Computed values

Ag3BiO3 (I41, #80), Cl_O center, 8b (0.04, 0.28, 0.65), μi set by the competing phases the host would decompose into / r2SCAN with HSE06 band edges (remark: further charges may be stable) / defect formation energy ΔHD,q (q = +1, EF = EV) 0.47 eV / defect formation energy ΔHD,q (q = -1, EF = EV) 4.49 eV
Sr3Al3Ge2SbO14 (P321, #150), Mn_Sb center, optimal growth conditions for forming the defect / r2SCAN with HSE06 band edges (remark: further charges may be stable) / defect formation energy ΔHD,q (q = -1, EF = EV) 3.35 eV / defect formation energy ΔHD,q (q = -2, EF = EV) 7.95 eV
GeAsSe (Pnna), Sb on Se's site, in the growth that favours it most / r2SCAN+rVV10 with HSE06 band edges / defect formation energy ΔHD,q (q = +1, EF = EV) 0.50 eV / defect formation energy ΔHD,q (q = 0, EF = EV) 1.05 eV / defect formation energy ΔHD,q (q = -1, EF = EV) 2.39 eV
Ga2TeS2 (I41md), S on Te's site, in the growth that favours it most / r2SCAN+rVV10 with HSE06 band edges (remark: further charges may be stable) / defect formation energy ΔHD,q (q = +1, EF = EV) 0.15 eV / defect formation energy ΔHD,q (q = 0, EF = EV) 0.27 eV